Bi2PN (P-62m)
functional: r2SCAN+rVV10
net moment per formula unit: 0.00 μB